Computed values

formula & case & method & remark & only stable charge [e] \\
\hline
cubic gallium monophosphide & substitutional Zn impurity at the Ga site (Zn$_\text{Ga}$) & HSE06 & shallow levels aren't counted & -1 \\